Simulation summary

With DFT (r2SCAN), we obtain for AuRuSc2 in P4/mmm a reflectance at a wavelength of 450 nm of 43 %, a reflectance at a wavelength of 550 nm of 39 %, a reflectance at a wavelength of 633 nm of 49 % and a reflectance at a wavelength of 650 nm of 51 %. Calculations on MgMoRh6 in P4/mmm with DFT (r2SCAN) yield a reflectance at a wavelength of 450 nm of 71 %, a reflectance at a wavelength of 550 nm of 72 %, a reflectance at a wavelength of 633 nm of 69 % and a reflectance at a wavelength of 650 nm of 69 %. With DFT (r2SCAN), we obtain for CuRh2Sb in Fm-3m a reflectance at a wavelength of 450 nm of 37 %, a reflectance at a wavelength of 550 nm of 44 %, a reflectance at a wavelength of 633 nm of 56 % and a reflectance at a wavelength of 650 nm of 57 %. Calculations on AgCu2Pd in Fm-3m with DFT (r2SCAN) yield a reflectance at a wavelength of 450 nm of 55 %, a reflectance at a wavelength of 550 nm of 61 %, a reflectance at a wavelength of 633 nm of 63 % and a reflectance at a wavelength of 650 nm of 63 %. With DFT (r2SCAN), we obtain for Al3Mg9Sr in C2/m a reflectance at a wavelength of 450 nm of 80 %, a reflectance at a wavelength of 550 nm of 80 %, a reflectance at a wavelength of 633 nm of 80 % and a reflectance at a wavelength of 650 nm of 80 %. Calculations on AgGa5Ru4 in P4/mmm with DFT (r2SCAN) yield a reflectance at a wavelength of 450 nm of 38 %, a reflectance at a wavelength of 550 nm of 44 %, a reflectance at a wavelength of 633 nm of 46 % and a reflectance at a wavelength of 650 nm of 45 %. Calculations on AlScZn2 in Cmcm with DFT (r2SCAN) yield a reflectance at a wavelength of 450 nm of 58 %, a reflectance at a wavelength of 550 nm of 59 %, a reflectance at a wavelength of 633 nm of 60 % and a reflectance at a wavelength of 650 nm of 61 %. Calculations on La3Ni3Sb4 in I-43d with DFT (r2SCAN) yield a reflectance at a wavelength of 450 nm of 46 %, a reflectance at a wavelength of 550 nm of 41 %, a reflectance at a wavelength of 633 nm of 42 % and a reflectance at a wavelength of 650 nm of 42 %. With DFT (r2SCAN), we obtain for ZrAl3-type InPd3 a reflectance at a wavelength of 450 nm of 57 %, a reflectance at a wavelength of 550 nm of 65 %, a reflectance at a wavelength of 633 nm of 68 % and a reflectance at a wavelength of 650 nm of 68 %. With DFT (r2SCAN), we obtain for CaLaIn2 in P4/mmm a reflectance at a wavelength of 450 nm of 60 %, a reflectance at a wavelength of 550 nm of 64 %, a reflectance at a wavelength of 633 nm of 62 % and a reflectance at a wavelength of 650 nm of 62 %. Calculations on AuCuO2 in I4122 with DFT (r2SCAN) yield a reflectance at a wavelength of 450 nm of 27 %, a reflectance at a wavelength of 550 nm of 22 %, a reflectance at a wavelength of 633 nm of 14 % and a reflectance at a wavelength of 650 nm of 13 %. Calculations on Ge2MgPdSr in I-4m2 with DFT (r2SCAN) yield a reflectance at a wavelength of 450 nm of 45 %, a reflectance at a wavelength of 550 nm of 42 %, a reflectance at a wavelength of 633 nm of 39 % and a reflectance at a wavelength of 650 nm of 39 %. With DFT (r2SCAN), we obtain for HfZr3As2P2 in P3m1 a reflectance at a wavelength of 450 nm of 43 %, a reflectance at a wavelength of 550 nm of 48 %, a reflectance at a wavelength of 633 nm of 48 % and a reflectance at a wavelength of 650 nm of 49 %. Calculations on BaGaIn in P4/nmm with DFT (r2SCAN) yield a reflectance at a wavelength of 450 nm of 58 %, a reflectance at a wavelength of 550 nm of 65 %, a reflectance at a wavelength of 633 nm of 63 % and a reflectance at a wavelength of 650 nm of 63 %. Calculations on AgSc2Y in P4mm with DFT (r2SCAN) yield a reflectance at a wavelength of 450 nm of 46 %, a reflectance at a wavelength of 550 nm of 50 %, a reflectance at a wavelength of 633 nm of 53 % and a reflectance at a wavelength of 650 nm of 54 %. With DFT (r2SCAN), we obtain for Mg3Ni2Y2 in C2/m a reflectance at a wavelength of 450 nm of 58 %, a reflectance at a wavelength of 550 nm of 53 %, a reflectance at a wavelength of 633 nm of 60 % and a reflectance at a wavelength of 650 nm of 61 %. Calculations on MgSb3 in Cmcm with r2SCAN+rVV10 yield a reflectance at a wavelength of 450 nm of 58 %, a reflectance at a wavelength of 550 nm of 63 %, a reflectance at a wavelength of 633 nm of 67 % and a reflectance at a wavelength of 650 nm of 68 %. Calculations on Au8Ga2Zn3 in Cmmm with DFT (r2SCAN) yield a reflectance at a wavelength of 450 nm of 71 %, a reflectance at a wavelength of 550 nm of 81 %, a reflectance at a wavelength of 633 nm of 88 % and a reflectance at a wavelength of 650 nm of 88 %. With DFT (r2SCAN), we obtain for Mg5Pt6Cu in Immm a reflectance at a wavelength of 450 nm of 55 %, a reflectance at a wavelength of 550 nm of 60 %, a reflectance at a wavelength of 633 nm of 62 % and a reflectance at a wavelength of 650 nm of 62 %. Calculations on AlPd3Si4Sr2 in P-4m2 with DFT (r2SCAN) yield a reflectance at a wavelength of 450 nm of 35 %, a reflectance at a wavelength of 550 nm of 50 %, a reflectance at a wavelength of 633 nm of 58 % and a reflectance at a wavelength of 650 nm of 60 %. Calculations on Ga4Mg3Pt4 in Immm with DFT (r2SCAN) yield a reflectance at a wavelength of 450 nm of 55 %, a reflectance at a wavelength of 550 nm of 62 %, a reflectance at a wavelength of 633 nm of 68 % and a reflectance at a wavelength of 650 nm of 69 %. Calculations on CuRu4Ti5 in P4/mmm with DFT (r2SCAN) yield a reflectance at a wavelength of 450 nm of 59 %, a reflectance at a wavelength of 550 nm of 55 %, a reflectance at a wavelength of 633 nm of 56 % and a reflectance at a wavelength of 650 nm of 55 %. Calculations on GeNb2Pd8 in Immm with DFT (r2SCAN) yield a reflectance at a wavelength of 450 nm of 59 %, a reflectance at a wavelength of 550 nm of 58 %, a reflectance at a wavelength of 633 nm of 59 % and a reflectance at a wavelength of 650 nm of 58 %. With DFT (r2SCAN), we obtain for Ga3La2Ni in Fmmm a reflectance at a wavelength of 450 nm of 47 %, a reflectance at a wavelength of 550 nm of 44 %, a reflectance at a wavelength of 633 nm of 44 % and a reflectance at a wavelength of 650 nm of 45 %.